First-principles data

Calculations on CaAl2ZrSe6 in I-42m with PBE yield a cell volume (Z = 2) of 455.7 Å³.

Calculations on Ca6Pt2Au in #162 with PBEsol yield a cell volume (Z = 1) of 282.9 Å³ and a volume per atom of 31.43 Å³.

With TM, we obtain for RbCdIrBr5Cl in #1 a cell volume of 296.9 Å³ and a number of formula units Z of 1.

Calculations on NbTiN2 in Pmc21 with AM05 yield a cell volume (Z = 2) of 81.35 Å³ and a volume per atom of 10.17 Å³.

Calculations on LuCuSb2 in #129 with r2SCAN yield a cell volume of 176.4 Å³ and a number of formula units Z of 2.

With AM05, we obtain for RuNi in P2/m a cell volume of 71.45 Å³ and a number of formula units Z of 3.

With PBE, we obtain for AlNO4 in #82 a cell volume (Z = 2) of 136.2 Å³.

With PET-MAD-S 1.6 (machine-learned potential), we obtain for matlockite-type BaFI in #129 a cell volume of 175.4 Å³ and a number of atoms in the cell of 6.

With PBEsol, we obtain for MgCd2Zn2O5 in #1 (remark: doubtful: it relaxed to a cell whose proportions differ from the given one's by over 8%) a cell volume (10 atoms) of 134.0 Å³ and a volume per atom of 13.40 Å³.

With r2SCAN, we obtain for CaRu2SiGe in I4mm a cell volume of 174.2 Å³ and a number of formula units Z of 2.

Calculations on Ti3CrC in #63 with r2SCAN yield a cell volume (20 atoms) of 286.2 Å³ and a volume per atom of 14.31 Å³.

With r2SCAN, we obtain for NdCrB4 in #55 a cell volume of 253.0 Å³ and a number of formula units Z of 4.

Calculations on BaY2S3 in #164 with SevenNet-l3i5 (machine-learned potential) yield a cell volume (Z = 1) of 146.3 Å³ and a volume per atom of 24.39 Å³.

Calculations on Ge3Sn in #187 with PBEsol yield a cell volume of 205.7 Å³ and a number of formula units Z of 2.

Calculations on ZrSiTe in #129 with rev-vdW-DF2 yield a cell volume (Z = 2) of 129.8 Å³ and a volume per atom of 21.63 Å³.

Calculations on CuSnSb2 in I-42d with PBEsol yield a cell volume of 463.5 Å³ and a number of formula units Z of 4.

With PBE, we obtain for AgLiO in P4/mmm a cell volume (Z = 1) of 36.99 Å³.

With LDA, we obtain for Pb3C2Ge in #156 a cell volume of 246.6 Å³ and a number of formula units Z of 2.

Calculations on CaSn2 in #164 with PET-MAD-S 1.6 (machine-learned potential) yield a cell volume of 90.00 Å³, a number of atoms in the cell of 3 and a volume per atom of 30.00 Å³.

With HSE06, we obtain for Sc8SiC5 in #82 a cell volume of 421.3 Å³ and a number of formula units Z of 2.

Calculations on Co3Bi2S2 in #12 with r2SCAN+rVV10 yield a cell volume (Z = 4) of 494.8 Å³.

Calculations on ordered CdSe0.25Te0.75 in #160 with PBE yield a cell volume (hexagonal axes) of 833.2 Å³ and a number of atoms in the cell of 24.

Calculations on ordered In0.8Al0.2N in #166 with PBEsol yield a cell volume (hexagonal axes) of 351.5 Å³ and a number of atoms in the cell of 30.

Calculations on Ta2NbMo3 in #166 with OFR2 yield a cell volume (hexagonal axes) of 308.1 Å³ and a number of atoms in the cell of 18.

Calculations on ScAuGa2 in P4/mmm with r2SCAN yield a cell volume of 69.28 Å³ and a number of atoms in the cell of 4.

With r2SCAN+rVV10, we obtain for ZrWMoO7 in #4 a cell volume of 939.2 Å³, a number of atoms in the cell of 80 and a volume per atom of 11.74 Å³.

With PBEsol, we obtain for KRbCaZn2Se4 in Cm a cell volume of 479.3 Å³ and a number of formula units Z of 2.

Calculations on MnAl2 in #123 with PET-OMat-S (machine-learned potential) yield a cell volume (3 atoms) of 48.02 Å³ and a volume per atom of 16.01 Å³.

With PBEsol, we obtain for SiGe3N4O2 in #1 a cell volume (10 atoms) of 133.5 Å³.

Calculations on InScO3 in #221 with PBE yield a cell volume (Z = 1) of 67.18 Å³ and a volume per atom of 13.44 Å³.

With r2SCAN, we obtain for UZr3C4 in #214 a cell volume (64 atoms) of 873.6 Å³.

With r2SCAN, we obtain for Sr2MgPd2 in #71 a cell volume (10 atoms) of 256.4 Å³.